First-principles data

DFT (r2SCAN) run on Al₂Pd₉Nb (space group P4/mmm, #123) finished: field gradient Vzz (Nb) = 0.55 ×10²¹ V/m², field gradient's asymmetry (Nb) = 0.00, quadrupole coupling size (Nb) = 4.22 MHz, highest NQR line (Nb) = 0.703 MHz, field gradient Vzz (Al) = 0.06 ×10²¹ V/m², field gradient's asymmetry (Al) = 0.00
DFT (r2SCAN) run on AlNa₃As₂ (space group Ibam, #72), (1 2 1) facet finished: surface energy = 0.4 J/m²
PBEsol+SOC run on ZrHfC₂ (space group P4/mmm, #123) finished: highest phonon energy = 85 meV
DFT (r2SCAN) run on TiO(SeO4) (space group C2/c) finished: field gradient Vzz (Se) = -4.33 ×10²¹ V/m², field gradient's asymmetry (Se) = 0.84
RPBE run on GdVO4 (space group I41/amd), (100) surface finished: adsorption energy of CO by RPBE = -0.16 eV, adsorption energy of H2O by RPBE = -0.50 eV, adsorption energy of CO less that of H2O by RPBE = 0.35 eV
DFT (r2SCAN) run on TaAsTe (space group Immm) finished: elastic constant (C44) = 54.5 GPa, elastic constant (C55) = 88.5 GPa, elastic constant (C66) = 60.1 GPa
DD-RSH-CAM run on Ag3NSeO3 (space group R3c), interstitial Ag finished: transition level above valence band (+1/0) = 2.50 eV, transition level below conduction band (+1/0) = 0.08 eV
BLYP+D3 run on KCsBr₂ (space group R3̄m, #166), pressure: 2 GPa finished: volume = 40 Å³ per atom
hybrid DFT (HSE06) run on NaPbMnBr5 (space group C2/c) finished: sizes of the largest moments within atomic spheres (Mn) = 4.43 μB
DFT (r2SCAN) run on Pt₅RhMg₂ (space group Pbam, #55) finished: reflectance (450 nm) = 66 %, reflectance (550 nm) = 68 %, reflectance (633 nm) = 70 %, reflectance (650 nm) = 71 %
DFT (r2SCAN) run on Nd₄O₄Se₃ (space group Amm2, #38), calculated at 300 K finished: cubic forces at classical thermal displacements percent of harmonic = 17, four phonon percent of heat carrying phonons scattering = 6, tunnelling percent of conductivity = 4
DFT (r2SCAN) run on Zn₅CuTi₂ (space group I4/mmm, #139) finished: states at the Fermi level = 0.35 per eV per atom